Within r2SCAN meta-GGA, CdHg3S3Te in R3m is found to have a volume of the unit cell (hexagonal axes, 24 atoms) of 677.9 Å³.
Within DFT-LDA, Sc3Zn2Ge in P-3m1 is found to have a volume of the conventional unit cell of 102.4 Å³ and a number of formula units Z of 1.
Sb4ScBi3Se6Te6 in Pm was studied in rev-vdW-DF2, where its conventional cell volume equals 605.1 Å³ and its number of formula units Z equals 1.
Within DFT (PBEsol), Sn5C in I-4m2 is found to have a cell volume of 331.9 Å³ and a number of atoms in the cell of 12.
Within r2SCAN meta-GGA, RbKTl2Cl4 in P2/m is found to have a conventional cell volume of 268.4 Å³ and a number of formula units Z of 1.
LiTl2YCl6 in Fm-3m was studied in r2SCAN+rVV10, where its conventional cell volume (40 atoms) equals 1049 Å³.
Ba2NbSnO6 in P4/mmm was studied in SevenNet-0 (machine-learned potential), where its cell volume (10 atoms) equals 147.9 Å³ and its volume per atom equals 14.79 Å³.
Within r2SCAN+rVV10, MnPd4Zn3 in Pmmm is found to have a volume of the unit cell of 112.0 Å³, a number of atoms in the cell of 8 and a volume per atom of 14.00 Å³.
Sc5TiGa6 in C2/m was studied in r2SCAN meta-GGA, where its volume of the unit cell (24 atoms) equals 434.4 Å³ and its volume per atom equals 18.10 Å³.
Within r2SCAN meta-GGA, SrNi2Ge2 in I4/mmm is found to have a unit cell volume (Z = 2) of 178.3 Å³.
GdZr3N4 in Pm-3m was studied in r2SCAN meta-GGA, where its conventional cell volume equals 102.1 Å³ and its number of atoms in the cell equals 8.
RhTiSbO6 in P42nm was studied in r2SCAN meta-GGA, where its cell volume equals 196.9 Å³ and its number of formula units Z equals 2.
YTaO4 (yttrium tantalate) in P-4m2 was studied in MACE-MPA-0+D3(BJ) (machine-learned potential), where its volume of the conventional unit cell equals 68.61 Å³ and its number of atoms in the cell equals 6.
Within SCAN+rVV10, TiTaCr4 in F-43m is found to have a unit cell volume of 315.0 Å³ and a number of atoms in the cell of 24.
GdHf4Fe5 in P4/mmm was studied in r2SCAN meta-GGA, where its volume of the conventional unit cell (Z = 1) equals 164.7 Å³.
Within PET-OMat-S (machine-learned potential), Ba2CoGe in R3m is found to have a unit cell volume (hexagonal axes) of 429.8 Å³ and a number of formula units Z of 3.
ordered Mg0.2Zn0.8O in Imm2 was studied in DFT (PBEsol), where its cell volume equals 236.9 Å³ and its number of atoms in the cell equals 20.
Within HSE06 hybrid DFT, ZrCu3 in P63/mmc is found to have a unit cell volume of 118.7 Å³, a number of atoms in the cell of 8 and a volume per atom of 14.84 Å³.
Within r2SCAN meta-GGA, YB5O9 in P21/c is found to have a unit-cell volume of 554.4 Å³, a number of atoms in the cell of 60 and a volume per atom of 9.240 Å³.
Within DFT (PBEsol), MgCu8 in I4/mmm is found to have a volume of the conventional unit cell of 215.9 Å³ and a number of formula units Z of 2.
claudetite (arsenic trioxide) was studied in DFT-LDA, where its volume of the conventional unit cell equals 285.2 Å³ and its number of atoms in the cell equals 20.
B2 PtAl was studied in optB88-vdW, where its volume of the unit cell (Z = 1) equals 30.11 Å³.
WCoGe in P3112 was studied in LAK, where its unit-cell volume (Z = 3) equals 125.2 Å³ and its volume per atom equals 13.91 Å³.
Ni6Cu2C in Fm-3m was studied in DFT-LDA, where its volume of the conventional unit cell (Z = 4) equals 355.2 Å³.